Compound & Symmetry & Case & Theory & Result \\
\hline
zircon-type ZrSiO$_{4}$ & - & pair made of F incorporated on the O sublattice and Al incorporated on the Si sublattice & hybrid DFT (HSE06) & total spin moment for q = +1 1 μB; total spin moment for q = 0 0 μB; total spin moment for q = -1 1 μB \\
C$_{10}$H$_{10}$F$_{4}$N$_{3}$NbO & No. 9 & - & r²SCAN+rVV10 & NN N–H separation 1.02 Å; NN C–H separation 1.08 Å; NN C–N separation 1.33 Å; NN H–F separation 1.71 Å; NN Nb–O separation 1.78 Å; NN Nb–F separation 1.92 Å \\
Pd$_{2}$P & No. 157 & - & WC & density of states within about 0.4 eV of the Fermi energy 0.507 states/eV per atom \\
RbLa9Ir4O24 & I4/m & - & r²SCAN shifted to the HSE06 gap & calculated E$_{onset}$ − E$_{g}$ 0.16 eV; direct-transition absorption onset at α = 10 × 10⁴ cm⁻¹ 1.59 eV; direct absorption coefficient at 589 nm 4.1 per μm; photovoltaic efficiency limit of a 0.5 μm film from direct optical transitions 26.9 % \\